Computed values

La2CoPtC [P4/mmm] by DFT (r2SCAN) -> volume of the unit cell 102.2 Å³, number of atoms in the cell 5